Calculated properties

formula & space group & system & functional & remark & result \\
\hline
Hf(CN$_{2}$)$_{2}$ & No. 60 & n-type conduction & r2SCAN+SOC & - & highest power factor over relaxation time (with a coefficient of at least 100 microvolt per K, 300 K) 8.4 ×10¹⁰ W/(m K² s) \\
C$_{3}$H$_{4}$F$_{3}$NO & No. 14 & - & r2SCAN+rVV10 & - & mean Bader basin volume (C) 5.7 Å³; mean Bader basin volume (H) 5.0 Å³; mean Bader basin volume (O) 17.1 Å³; mean Bader basin volume (N) 13.3 Å³; mean Bader basin volume (F) 15.1 Å³ \\
CaNb$_{2}$O$_{4}$ & No. 57 & point defect N$_\text{O}$, site 8e, (x, y, z) = (0.01, 0.14, 0.5), μ limit with the lowest defect E$_{form}$ & r2SCAN with HSE06 band edges & - & formation energy with Fermi level in mid gap 0.14 eV \\
amorphous In95Ge5 oxide & - & - & r2SCAN+rVV10 & a learned potential made the glass & electronic dielectric constant 4.50; static dielectric constant 16.6 \\
SrYAgF6 & P-31c & - & r²SCAN & - & field gradient Vzz (Y) 2.47 ×10²¹ V/m²; field gradient's asymmetry (Y) 0.00; field gradient Vzz (F) -2.73 ×10²¹ V/m²; field gradient's asymmetry (F) 0.60 \\
Ra2SrSe3 & P-3m1 & K on Ra's site & r2SCAN+rVV10 with HSE06 band edges & further charges may be stable & transition level above valence band (0/-1) 0.48 eV; transition level below conduction band (0/-1) 2.47 eV \\
θ-Al$_{2}$O$_{3}$ & No. 12 & point defect Al$_\text{i}$ & r2SCAN with HSE06 band edges & further charges may be stable & zero phonon line (hole capture at charge +1) 4.51 eV; relaxation energy (hole capture at charge +1) 1.81 eV; mean phonon energy (hole capture at charge +1) 90 meV; lower bound on the Huang Rhys factor (hole capture at charge +1) 20.1; classical barrier to nonradiative capture (hole capture at charge +1) 1.01 eV; emission peak if radiative (hole capture at charge +1) 2.70 eV \\
MnTa6C3S6 & C2/m & - & r²SCAN & - & elastic constant (C46) -5.9 GPa \\